First-principles data

rSCAN gives OsCa2O4 in #64 (remark: another spin order may be lower) a total spin moment of 2.01 μB/formula unit.
PBEsol predicts that TiBiS2 in P-6m2 has a total spin moment of 0.34 μB/formula unit.
r2SCAN predicts that Cr14MoW in #123 has a total spin moment of 0.11 μB/formula unit.
r²SCAN+rVV10 predicts that PdAl2S4 in I4/m has a total spin moment of 0.00 μB/formula unit.
r²SCAN+U gives MnLi2SiO4 in #6 a total spin moment of 0.00 μB/formula unit.
r2SCAN predicts that In2Ag3Li3 in #160 has a total spin moment of 0.00 μB/formula unit.
r²SCAN+U predicts that FeMnLiO3 in #21 has a total spin moment of 0.00 μB/formula unit.
r²SCAN+U+rVV10 gives Ni8O9 in #166 a total spin moment of 0.00 μB/formula unit.
r²SCAN+rVV10 predicts that AlGaS3 in #8 has a total spin moment of 0.00 μB/formula unit.
r2SCAN predicts that Fe3Si in #223 has a total spin moment of 7.65 μB/formula unit.
r²SCAN+rVV10 predicts that SnSrP2Se6 in #4 has a total spin moment of 0.00 μB/formula unit.
PBEsol gives AlRuCe2O6 in #123 (remark: another spin order may be lower) a total spin moment of 1.27 μB/formula unit.
r²SCAN+U predicts that ReVCl6 in #146 has a total spin moment of 0.00 μB/formula unit.
r²SCAN+rVV10 predicts that TlPbAcCl6 in Imm2 has a total spin moment of 0.00 μB/formula unit.
r2SCAN gives ThNi2 in Cmmm a total spin moment of 0.00 μB/formula unit.
r²SCAN+rVV10 predicts that CaBaTe2 in #166 has a total spin moment of 0.00 μB/formula unit.
r2SCAN gives Ru2FeSn in Fm-3m a total spin moment of 4.38 μB/formula unit.
PBE+U gives Ba3LaNiO6 in R-3c (remark: another spin order may be lower) a total spin moment of 1.00 μB/formula unit.
r²SCAN+U predicts that MnFeV2O6 in P1 has a total spin moment of 0.00 μB/formula unit.
r2SCAN gives MgSc3O in #194 (remark: the magnetic order is undecided) a total spin moment of 0.11 μB/formula unit.
PBEsol gives Co4Mo in #12 (remark: another spin order may be lower) a total spin moment of 3.46 μB/formula unit.
rev-vdW-DF2 gives Zr2CI2 in #166 a total spin moment of 0.00 μB/formula unit.
PBEsol predicts that LaCoPt in Imma has a total spin moment of 0.45 μB/formula unit.
r2SCAN gives Bi2SnAgRb in #139 a total spin moment of 0.00 μB/formula unit.
r2SCAN predicts that Tl2Zr6N5 in P-3m1 has a total spin moment of 0.00 μB/formula unit.
r²SCAN+rVV10 predicts that Cu2Au2TiS4 in P42/mcm has a total spin moment of 0.00 μB/formula unit.
r2SCAN gives AlHf2Si2 in #71 a total spin moment of 0.00 μB/formula unit.
r2SCAN predicts that Ir4Sc9Ge in #194 (remark: the magnetic order is undecided) has a total spin moment of 1.55 μB/formula unit.
r2SCAN gives CsCo2NbSe6 in C2 a total spin moment of 0.00 μB/formula unit.
r2SCAN predicts that Rh2SrGe2 in #129 has a total spin moment of 0.00 μB/formula unit.
r2SCAN predicts that Cr2CaSr4O6S2 in #115 has a total spin moment of 0.00 μB/formula unit.
r2SCAN gives SnTi3Y4O14 in #166 a total spin moment of 0.00 μB/formula unit.